{"compound": "CdGa4P4Se", "space_group": "R3m", "system": "+1% uniaxial strain along [0001], other dimensions held", "method": "HSE06", "calculated E_g [eV]": 2.06}
{"compound": "Sc₄Mo₂AsTe", "space_group": "No. 65", "method": "HSE06", "calculated E_g [eV]": 0.00}
{"compound": "C12H18Cd2Cl4N6S2", "space_group": "P-1", "method": "B1WC", "calculated E_g [eV]": 4.34}
{"compound": "VMo", "space_group": "No. 227", "method": "r2SCAN-L", "calculated E_g [eV]": 0.00}